{"formula": "chalcopyrite CaGeN2", "xc": "DFT (LDA)", "unit-cell volume (Z = 4) [Å³]": 201.9}
{"formula": "YPtPb", "sg": "F-43m", "xc": "DFT-PBEsol", "unit-cell volume [Å³]": 295.0, "number of atoms in the cell": 12}
{"formula": "MoCoAl2", "sg": "P4/mmm", "xc": "optB88-vdW", "remark": "not the ground state; doubtful", "unit-cell volume [Å³]": 55.31, "number of atoms in the cell": 4}
{"formula": "Sn6S3Se2Te", "sg": "P2/m", "xc": "DFT-PBEsol", "unit-cell volume [Å³]": 310.6, "number of formula units Z": 1, "volume per atom [Å³]": 25.89}
{"formula": "MgZr3Ir2NiGa2", "sg": "Amm2", "xc": "SevenNet-0 (machine-learned potential)", "unit-cell volume (18 atoms) [Å³]": 314.6}
{"formula": "rhombohedral LaFeO3", "xc": "DFT-r2SCAN", "unit-cell volume (hexagonal axes) [Å³]": 362.4, "number of formula units Z": 6}
{"formula": "Ti7N3", "sg": "R-3m", "xc": "DFT-r2SCAN", "unit-cell volume (hexagonal axes) [Å³]": 386.1, "number of formula units Z": 3}
{"formula": "BaMg2Ag2", "sg": "I4/mmm", "xc": "DFT-r2SCAN", "unit-cell volume (10 atoms) [Å³]": 265.9, "volume per atom [Å³]": 26.59}
{"formula": "Ni(BF4)2", "sg": "C2/c", "xc": "r2SCAN+U+rVV10", "unit-cell volume [Å³]": 509.1, "number of formula units Z": 4}
{"formula": "Ga4NAs3", "sg": "P3m1", "xc": "GFN1-xTB (tight binding)", "unit-cell volume (8 atoms) [Å³]": 169.3}
{"formula": "Ti2AlSiGe", "sg": "Imm2", "xc": "r2SCAN+SOC", "unit-cell volume (Z = 2) [Å³]": 154.3}
{"formula": "CaLaY2", "sg": "R3m", "xc": "DFT-r2SCAN", "unit-cell volume (hexagonal axes) [Å³]": 441.8, "number of formula units Z": 3, "volume per atom [Å³]": 36.82}
{"formula": "RbLi2F3", "sg": "I4/mmm", "xc": "PET-MAD-S 1.6 (machine-learned potential)", "unit-cell volume [Å³]": 145.7, "number of formula units Z": 2}
{"formula": "Ti2NbCN2", "sg": "P3m1", "xc": "PET-OMAD-S (machine-learned potential)", "unit-cell volume [Å³]": 59.44, "number of formula units Z": 1}
{"formula": "RuO2", "sg": "P42/mnm", "xc": "GFN1-xTB (tight binding)", "unit-cell volume [Å³]": 63.38, "number of formula units Z": 2}
{"formula": "Sc2STe2", "sg": "Cm", "xc": "MACE-MPA-0+D3(BJ) (machine-learned potential)", "unit-cell volume [Å³]": 498.4, "number of formula units Z": 4, "volume per atom [Å³]": 24.92}